compound & space group & method & result \\
\hline
Mg$_{9}$Si$_{5}$ & No. 167 & r2SCAN & average Bader volume of Mg 6.8 Å³; average Bader volume of Si 41.6 Å³ \\
Th$_{2}$Au$_{3}$Zn & No. 44 & r2SCAN & average Bader volume of Th 22.1 Å³; average Bader volume of Au 24.5 Å³; average Bader volume of Zn 16.2 Å³ \\